When Mg3Pd2Al7 (space group R-3m) is calculated with r2SCAN meta-GGA, the Im ε_inter at ħω = 0.5 eV is 137, the Im ε_inter at ħω = 0.75 eV is 75, the Im ε_inter at ħω = 1 eV is 42, the Im ε_inter at ħω = 1.25 eV is 31, the Im ε_inter at ħω = 1.5 eV is 32 and the Im ε_inter at ħω = 2 eV is 27. We ran r2SCAN meta-GGA on trigonal MnCuSb₂ (space group No. 164) and found that its Im ε_inter at ħω = 3 eV is 10 and its Im ε_inter at ħω = 5 eV is 7.3.